First-principles data

With GGA-PBEsol, we obtain for Ba2VO4 in Fmmm, no. 69 a unit cell volume (28 atoms) of 403.6 Å³ and a volume per atom of 14.42 Å³.
With r²SCAN, we obtain for Sc2Y2GaAs5 in R-3m a unit cell volume (hexagonal axes, 30 atoms) of 658.3 Å³.
With r²SCAN, we obtain for CdZn3O4 in R3m, no. 160 a unit cell volume (hexagonal axes, 24 atoms) of 306.9 Å³.
Calculations on Ti3CoB2 in Pmm2, no. 25 with r²SCAN yield a unit cell volume (Z = 2) of 138.6 Å³.
Calculations on disodium trititanate (Na2Ti3O7) in P21/m, no. 11 with vdW-DF-cx yield a unit cell volume (Z = 2) of 290.9 Å³.
Calculations on Ti2Ag in I4/mmm, no. 139 with r²SCAN yield a unit cell volume (6 atoms) of 102.4 Å³.
With SCAN+rVV10, we obtain for Sb3AlN3P in P3m1, no. 156 a unit cell volume (Z = 1) of 150.6 Å³.
With r²SCAN, we obtain for anhydrous calcium sulfate (CaSO4) in I222, no. 23 a unit cell volume of 839.4 Å³ and a number of formula units Z of 10.